r2SCAN+U gives Sr₂ScWO₆ (P-1, #2) a Néel point of 49 K, a MFA critical temperature Tc of 100 K, a Curie–Weiss temperature of -97 K, a magnon energy bandwidth of 53 meV, a maximum spin wave speed c_max of 34 km s⁻¹ and a magnon velocity (minimum) of 1.9 km s⁻¹.

r2SCAN+U predicts that Na₂VF₅ (C2/c, #15) has a Néel point of 0.70 K, a MFA critical temperature Tc of 2.5 K and a Curie–Weiss temperature of -2.1 K.

r2SCAN+U gives Ra2FeWO6 (I4/mmm) a Néel point of 12 K, a MFA critical temperature Tc of 17 K, a Curie–Weiss temperature of -34 K and a magnon energy bandwidth of 3.3 meV.

r2SCAN+U gives TiV₂O₆ (C2/m, #12) a Néel point of 22 K, a MFA critical temperature Tc of 53 K, a Curie–Weiss temperature of 47 K, a magnon energy bandwidth of 58 meV, a maximum spin wave speed c_max of 2.3 km s⁻¹ and a magnon velocity (minimum) of 0.93 km s⁻¹.

r²SCAN gives Cs3LiIrO4 (C2/c) a Néel point of 8.3 K, a MFA critical temperature Tc of 16 K, a Curie–Weiss temperature of -17 K, a magnon energy bandwidth of 2.9 meV, a maximum spin wave speed c_max of 2.0 km s⁻¹ and a magnon velocity (minimum) of 0.75 km s⁻¹.

r²SCAN gives MgIrAsO₆ (P-31c, #163) a Néel point of 262 K, a MFA critical temperature Tc of 453 K, a Curie–Weiss temperature of 419 K, a magnon energy bandwidth of 195 meV, a maximum spin wave speed c_max of 11 km s⁻¹ and a magnon velocity (minimum) of 3.0 km s⁻¹.

r2SCAN+U gives CdCoP₂O₇ (P1, #1) a Néel point of 5.2 K, a MFA critical temperature Tc of 8.0 K, a Curie–Weiss temperature of -7.9 K, a magnon energy bandwidth of 1.4 meV, a maximum spin wave speed c_max of 1.1 km s⁻¹ and a magnon velocity (minimum) of 0.20 km s⁻¹.

r2SCAN+U gives Bi₂CoTiO₆ (Pm, #6) a Néel point of 6.6 K, a MFA critical temperature Tc of 11 K, a Curie–Weiss temperature of -10 K, a magnon energy bandwidth of 1.9 meV, a maximum spin wave speed c_max of 1.1 km s⁻¹ and a magnon velocity (minimum) of 0.42 km s⁻¹.

r2SCAN+rVV10 gives Tl₂RuCl₄F₂ (C2/m, #12) a Néel point of 10 K, a MFA critical temperature Tc of 15 K, a Curie–Weiss temperature of -18 K, a magnon energy bandwidth of 4.4 meV, a maximum spin wave speed c_max of 3.0 km s⁻¹ and a magnon velocity (minimum) of 1.2 km s⁻¹.

r²SCAN gives K₃MnO₃Se (R3c, #161) a Néel point of 4.7 K, a MFA critical temperature Tc of 6.5 K, a Curie–Weiss temperature of -1.6 K, a magnon energy bandwidth of 2.3 meV, a maximum spin wave speed c_max of 1.1 km s⁻¹ and a magnon velocity (minimum) of 0.52 km s⁻¹.

r²SCAN predicts that BiRuO₄ (P2₁/c, #14) has a Néel point of 262 K, a MFA critical temperature Tc of 410 K, a Curie–Weiss temperature of -480 K, a magnon energy bandwidth of 104 meV and a maximum spin wave speed c_max of 47 km s⁻¹.

r²SCAN gives CsCoScTe3 (Cmcm) a Néel point of 118 K, a MFA critical temperature Tc of 243 K, a Curie–Weiss temperature of -228 K, a magnon energy bandwidth of 48 meV and a maximum spin wave speed c_max of 30 km s⁻¹.